When SrY2S3 (space group P-3m1) (started as P-3m1 (form 1)) is calculated with r²SCAN-L, the formation energy is -2.2 eV/atom.
We ran DFT-r2SCAN on PrPt2B2C (space group I4/mmm) and found that its formation energy is -0.7 eV/atom.
We ran r²SCAN+rVV10 on sodium cerium yttrium selenide (Na3CeY3Se8) (space group R-3m) and found that its formation energy is -1.9 eV/atom.
When ScHgZnAl (space group F-43m) is calculated with PET-OMAD-S (machine-learned potential), the formation energy is -0.3 eV/atom.
We ran DFT (LDA) on Hg3ZnSeTe3 (space group R3m) (remark: doubtful: it includes the strain energy of another functional's geometry) and found that its formation energy is -0.1 eV/atom.
When Y6Ir5Pd intermetallic (space group Immm) is calculated with DFT-r2SCAN, the formation energy is -0.9 eV/atom.
We ran r²SCAN+rVV10 on rubidium gold antimonide (RbAu4Sb12) (space group Im-3) and found that its formation energy is -0.1 eV/atom.
We ran DFT-r2SCAN on ScNb (space group P21/m) and found that its formation energy is 0.1 eV/atom.
When LiCaZrAu intermetallic (space group F-43m) is calculated with DFT-PBEsol, the formation energy is -0.1 eV/atom.
We ran DFT-HSE06 on Zr2N2Po (space group P63/mmc) and found that its formation energy is -1.4 eV/atom.
When lanthanum rhodium iridium antimonide (LaRhIrSb2) (space group P4/nmm) is calculated with DFT-r2SCAN, the formation energy is -0.9 eV/atom.
We ran DFT-r2SCAN on GaRhF6 (space group C2/m) and found that its formation energy is -2.3 eV/atom.
We ran r²SCAN+U on PbNiF6 (space group R-3) and found that its formation energy is -2.2 eV/atom.
When AuCd2InSe4 (space group Cm) is calculated with DFT-r2SCAN, the formation energy is -0.6 eV/atom.
When SrPdGa2 intermetallic (space group R-3m) is calculated with DFT-r2SCAN, the formation energy is -0.6 eV/atom.
We ran DFT-r2SCAN on zirconia (ZrO2) (space group C2/m) and found that its formation energy is -3.7 eV/atom. When ZrO2 (baddeleyite, P21/c) is measured, the formation enthalpy is -262.7 kcal/mol.
We ran DFT-r2SCAN on yttrium aluminum nitride (Y3AlN4) (space group I4/mmm) and found that its formation energy is -1.6 eV/atom.
We ran DFT-HSE06 on MgAu2Zn intermetallic (space group P4/mmm) (remark: doubtful: it includes the strain energy of another functional's geometry) and found that its formation energy is -0.4 eV/atom.
We ran optB86b-vdW on tin telluride (Sn2Te3) (space group R-3m) and found that its formation energy is -0.2 eV/atom.
When Ga2Al (space group C2/m) is calculated with DFT-r2SCAN, the formation energy is 0.1 eV/atom.
When yttrium scandium antimonide (Y2Sc3Sb2) (space group C2/m) is calculated with r²SCAN+rVV10, the formation energy is -0.8 eV/atom.
We ran LAK on Ba4Si3O10 (space group I4/mmm) (remark: doubtful: it includes the strain energy of another functional's geometry) and found that its formation energy is -2.7 eV/atom.
When KAu(SO4)2 (space group C2/c) is calculated with DFT-r2SCAN, the formation energy is -1.3 eV/atom.
When thulium nickel carbide (Tm4Ni2C5) (space group Pmm2) is calculated with DFT-r2SCAN, the formation energy is -0.5 eV/atom.
When W18O49 (space group P2/m) is calculated with BEEF-vdW, the formation energy is -2.1 eV/atom. Experiment gives it a formation enthalpy of -13800 kJ/mol (monoclinic).
We ran DFT-r2SCAN on PdNb3S6 (space group P6322) and found that its formation energy is -1.1 eV/atom.
We ran r²SCAN+rVV10 on FrSiS3 (space group Cc) and found that its formation energy is -1.0 eV/atom.
When yttrium molybdenum selenide (YMoSe3) (space group P4/mmm) is calculated with r²SCAN+rVV10, the formation energy is -1.1 eV/atom.
We ran DFT-r2SCAN on silver zinc oxide (Ag2Zn2O5) (space group P-3m1) and found that its formation energy is -0.6 eV/atom.
When La4ScMg intermetallic (space group P4/mmm) is calculated with DFT-r2SCAN, the formation energy is 0.0 eV/atom.
We ran r²SCAN+U on Cs2VF6 (space group Immm) and found that its formation energy is -3.2 eV/atom.
When magnesium zirconium tantalum nitride (MgZr2TaN4) (space group P2/m) is calculated with DFT-r2SCAN, the formation energy is -1.6 eV/atom.